Computed values

MACE-MPA-0 (machine-learned potential) predicts that LuVHg [Fmm2] has a conventional cell volume of 252.4 Å³ and a number of atoms in the cell of 12. BLYP predicts that CdCu2O3 [P2/m] has a volume of the conventional unit cell of 76.64 Å³, a number of atoms in the cell of 6 and a volume per atom of 12.77 Å³. EAM (force field) predicts that AlPd₈Fe₂ [C2/m] has a volume of the unit cell (22 atoms) of 315.5 Å³ and a volume per atom of 14.34 Å³. optB88-vdW predicts that tetragonal tin monoxide has a unit cell volume (Z = 2) of 76.51 Å³. r²SCAN predicts that CsNH₂ [P1] has a unit cell volume (Z = 1) of 75.44 Å³ and a volume per atom of 18.86 Å³. GGA-PBEsol predicts that V₂NbTaS₆ [R3] has a cell volume (hexagonal axes) of 492.7 Å³ and a number of formula units Z of 3. r²SCAN+rVV10 predicts that CoTaAs₂ [Pnma] has a unit-cell volume of 245.4 Å³, a number of atoms in the cell of 16 and a volume per atom of 15.34 Å³. HSE gives Ba2SiSe5 [Cm] a cell volume V (Z = 2) of 496.5 Å³. r²SCAN+SOC predicts that PbAu₄ [I4/m] has a unit cell volume of 199.3 Å³ and a number of formula units Z of 2. GGA-PBE predicts that NbTaCs₂S₆ [Fm3̄m] has a unit-cell volume of 962.5 Å³ and a number of formula units Z of 4. r²SCAN gives BaCu2SnS4 [C2221] a unit cell volume (32 atoms) of 777.0 Å³. GGA-PBEsol predicts that CuUAs₂ [P4/nmm] has a volume of the conventional unit cell (8 atoms) of 142.2 Å³.